- Mo-Fe-Ru compound MoFe4Ru (F-43m, #216): r2SCAN perceptual lightness L* 83, a* coordinate in CIELAB color space 1, CIE b* 1, chroma C* 1
- Sr2AgAu4Ge3 (P-4m2): r2SCAN perceptual lightness L* 81, a* coordinate in CIELAB color space -4, CIE b* 1, chroma C* 4